Q: What does r²SCAN give for orthorhombic WNbSi$_2$ [Pmc2$_1$]?
A: The unit-cell volume is 117.9 Å³, the number of atoms in the cell is 8 and the volume per atom is 14.73 Å³.

Q: What does BEEF-vdW give for hexagonal VSe [P$\bar{6}$m2]?
A: The volume of the unit cell is 31.51 Å³ and the number of atoms in the cell is 2.

Q: What does r²SCAN+rVV10 give for orthorhombic CsCdAlSb$_2$ [Cmme]?
A: The volume of the conventional unit cell is 709.4 Å³ and the number of formula units Z is 4.

Task: estimate the SevenNet-l3i5+D3(BJ) (machine-learned potential) result for cubic Ga$_4$PN$_3$ [P$\bar{4}$3m].
Answer: conventional cell volume (Z = 1) 104.5 Å³

Q: What does r²SCAN give for rhombohedral BiAlO$_3$?
A: The volume of the conventional unit cell (hexagonal axes) is 333.9 Å³ and the number of formula units Z is 6.

Q: What does PBEsol give for rhombohedral MgPb$_3$S$_4$ [R$\bar{3}$m]?
A: The unit cell volume (hexagonal axes, Z = 3) is 567.0 Å³.

Q: What does PBEsol give for LiPSe2 [C2/m]?
A: The cell volume is 315.0 Å³ and the number of formula units Z is 4.

Q: What does r²SCAN give for monoclinic Ca$_3$HfSi$_2$O$_9$ [P2$_1$/c]?
A: The unit cell volume (60 atoms) is 777.6 Å³.

Q: What does LDA give for trigonal GaScBN$_3$ [P3m1]?
A: The cell volume is 61.10 Å³ and the number of formula units Z is 1.

Task: estimate the r²SCAN result for Zr2Nb2CN3 [Cmmm].
Answer: unit cell volume 186.3 Å³ and number of formula units Z 2

Q: What does PBEsol give for Hf3TiN4 [Pm-3m]?
A: The cell volume is 87.26 Å³ and the number of atoms in the cell is 8.

Q: What does r²SCAN give for triclinic KCuP$_2$S$_6$ [P1]?
A: The unit cell volume is 223.0 Å³, the number of formula units Z is 1 and the volume per atom is 22.30 Å³.